Simulation summary

Calculations on tetragonal platinous sulfide (P4_2/m, no. 84) with PBE yield a unit-cell volume of 279.2 Å³ and a number of formula units Z of 8.
Calculations on rhombohedral PdCu2Sn4 intermetallic (R-3m, no. 166) with r2SCAN yield a unit cell volume (hexagonal axes, 21 atoms) of 429.1 Å³ and a volume per atom of 20.43 Å³.
With r2SCAN, we obtain for tetragonal hafnium tin oxide HfSnO4 (P-4m2, no. 115) a volume of the unit cell of 67.05 Å³, a number of atoms in the cell of 6 and a volume per atom of 11.18 Å³.
Calculations on MgZn5Se4Te2 (P31m) with r2SCAN yield a conventional cell volume of 303.1 Å³, a number of atoms in the cell of 12 and a volume per atom of 25.26 Å³.
With r2SCAN, we obtain for Ru6GaGe (P-6m2) a volume of the unit cell (8 atoms) of 109.7 Å³.
With PET-OMat-S+D3(BJ) (machine-learned potential), we obtain for InI (Cmcm) a unit-cell volume (Z = 4) of 286.4 Å³.
With PBEsol, we obtain for orthorhombic K2AuBi intermetallic (Cmcm, no. 63) a cell volume of 551.2 Å³ and a number of atoms in the cell of 16.
With PBEsol, we obtain for rhombohedral titanium niobium boride Ti2NbB6 (R-3m, no. 166) a cell volume (hexagonal axes) of 233.0 Å³ and a number of formula units Z of 3.
Calculations on SnHgS2 (P-3m1) with PBEsol yield a volume of the unit cell (Z = 1) of 100.6 Å³ and a volume per atom of 25.14 Å³.
With MACE-MPA-0 (machine-learned potential), we obtain for tetragonal Sc2Rh4GaAl intermetallic (P4/mmm, no. 123) a volume of the conventional unit cell of 120.9 Å³ and a number of atoms in the cell of 8.
Calculations on Ti5Ru3 (P4/mmm) with MACE-MPA-0 (machine-learned potential) yield a volume of the conventional unit cell of 119.8 Å³ and a number of atoms in the cell of 8.
Calculations on rhombohedral Rb2Li2AsBr (R3m, no. 160) with PBEsol yield a unit cell volume (hexagonal axes) of 658.7 Å³ and a number of formula units Z of 3.
With r2SCAN+rVV10, we obtain for rhombohedral Mg3GeTe4 (R-3m, no. 166) a unit cell volume (hexagonal axes) of 629.8 Å³ and a number of formula units Z of 3.
Calculations on cubic Hg3Te2I2 (I2_13, no. 199) with PBEsol yield a conventional cell volume of 988.1 Å³ and a number of atoms in the cell of 28.
Calculations on tetragonal magnesium titanium nickel antimonide MgTiNi2Sb2 (I-42d, no. 122) with r2SCAN yield a conventional cell volume of 422.6 Å³ and a number of atoms in the cell of 24.
With r2SCAN, we obtain for monoclinic Li6NBrCl2 (C2/m, no. 12) a cell volume V of 341.8 Å³ and a number of atoms in the cell of 20.